DFT results

compound & symmetry & system & method & result \\
\hline
TiPt2Al4 & R-3m & +1.5% biaxial strain in the (11-20) plane, other dimensions held & PBEsol+DMFT & electronic heat capacity coefficient 21.917 mJ/(mol K²) \\
GaSb$_{2}$O$_{6}$ & P4$_{2}$/mnm & - & r²SCAN & E_above_hull 117 meV atom⁻¹; cohesion energy 4.36 eV per atom; DOS at the Fermi level 0.18 per eV per atom; unrenormalised electronic heat capacity coefficient 3.69 mJ/(mol K²); ρ 6.46 g/cm^3; formation enthalpy with spin-orbit coupling -1.571 eV per atom \\
Sc$_{2}$Mg$_{3}$Zn$_{3}$ & R3m & - & r²SCAN & E_above_hull 23 meV atom⁻¹; cohesion energy 2.44 eV per atom; DOS at the Fermi level 0.37 per eV per atom; unrenormalised electronic heat capacity coefficient 6.88 mJ/(mol K²); ρ 4.02 g/cm^3 \\
NiRhCuGe & F$\bar{4}$3m & - & r²SCAN & E_above_hull 79 meV atom⁻¹; cohesion energy 4.71 eV per atom; DOS at the Fermi level 0.65 per eV per atom; unrenormalised electronic heat capacity coefficient 6.12 mJ/(mol K²); ρ 10.03 g/cm^3 \\
YCo$_{2}$Si$_{2}$ & I4/mmm & under 20 GPa & PBEsol+DMFT & electronic heat capacity coefficient 7.615 mJ/(mol K²) \\
NbPtGe & P-62m & - & r²SCAN & E_above_hull 41 meV atom⁻¹; cohesion energy 5.87 eV per atom; DOS at the Fermi level 0.31 per eV per atom; unrenormalised electronic heat capacity coefficient 2.22 mJ/(mol K²); ρ 12.39 g/cm^3; formation enthalpy with spin-orbit coupling -0.530 eV per atom \\
Ta$_{2}$Ni$_{3}$ & P4/nmm & - & r²SCAN & E_above_hull 23 meV atom⁻¹; cohesion energy 6.26 eV per atom; DOS at the Fermi level 0.43 per eV per atom; unrenormalised electronic heat capacity coefficient 5.05 mJ/(mol K²); ρ 13.29 g/cm^3; formation enthalpy with spin-orbit coupling -0.293 eV per atom \\
AuNiS$_{2}$ & C2/c & - & PBEsol+DMFT & electronic heat capacity coefficient 6.952 mJ/(mol K²) \\
CsMoSeO$_{6}$ & P312 & - & PBEsol+DMFT & electronic heat capacity coefficient 4.860 mJ/(mol K²) \\
Hf$_{2}$MnFe$_{3}$ & R$\bar{3}$m & - & PBEsol+DMFT & electronic heat capacity coefficient 36.276 mJ/(mol K²) \\
In3Ti2SnO6 & C2/m & - & PBEsol+DMFT & electronic heat capacity coefficient 33.92 mJ/(mol K²) \\
V$_{2}$Al$_{3}$ & C2/m & - & PBEsol+DMFT & electronic heat capacity coefficient 5.545 mJ/(mol K²) \\
Ti$_{4}$WC$_{4}$ & I4/m & - & PBEsol+DMFT at 600 K with a fixed double counting & share of the density of states projected onto magnetic ions at the poorer gap edge in dynamical mean-field theory (0 if there is no gap or a wide band sets it) 0.00 %; electronic heat capacity coefficient by DMFT 8.73 mJ/(mol K²) \\
L21 Mn$_{2}$VSi & - & - & r²SCAN & E_above_hull 0.0 meV atom⁻¹; cohesion energy 4.35 eV per atom; DOS at the Fermi level 0.44 per eV per atom; unrenormalised electronic heat capacity coefficient 4.16 mJ/(mol K²); ρ 7.03 g/cm^3 \\
LaRh$_{4}$Ge$_{6}$ & I$\bar{4}$2m & - & r²SCAN & E_above_hull 44 meV atom⁻¹; cohesion energy 5.08 eV per atom; DOS at the Fermi level 0.31 per eV per atom; unrenormalised electronic heat capacity coefficient 8.1 mJ/(mol K²); ρ 8.32 g/cm^3 \\